Sr2CuAu3Ge4 (space group P-4m2) | DFT (r2SCAN) | bare intraband plasma frequency ħω_p 5.13 eV | lowest principal unscreened plasma frequency 4.37 eV | first (lowest) plasmon energy 13.07 eV | plasmonic quality factor −ε1/ε2 at 633 nm 0.68 | solar-weighted absorptance of an optically thick sample 38 % | visible light transmittance of a 10 nm film 45 %